Computed values

Compound, Symmetry, Case, Functional, Remark, Result
rhombohedral Hf₂VS₆, #148, "+3% biaxial strain in the (0001) plane, other dimensions held", rev-vdW-DF2, -, magnetic moment 0.11 μB/atom
Cu₂O(110)/Cu₂CdSiTe₄(110) heterointerface, -, -, r2SCAN+rVV10 with HSE06 band edges, -, VBO (Cu₂O relative to Cu₂CdSiTe₄) -0.38 eV; CBO (Cu₂O relative to Cu₂CdSiTe₄) 0.43 eV
triclinic LaY₄Sc₂, #1, -, DFT (r2SCAN), -, number of electrons in occupied 5d states per La atom 2.6; barycentre of the filled part of the La 5d band referenced to the Fermi energy -1.04 eV; number of electrons in occupied 4f states per La atom 0.1; barycentre of the filled part of the La 4f band referenced to the Fermi energy -0.51 eV; number of electrons in occupied 4d states per Y atom 2.1; barycentre of the filled part of the Y 4d band referenced to the Fermi energy -0.91 eV
orthorhombic ZrPt₂Zn, #59, -, DFT (r2SCAN), "metallic, and in good metals electrons carry most of the heat", bulk-to-shear modulus ratio 3.35; longitudinal elastic wave velocity (v_l) 4.36 km/s; S-wave velocity V_S 2.01 km/s; mean sound velocity v_m 2.27 km/s; Θ_D 267 K; minimum lattice thermal conductivity 0.73 W/(m K)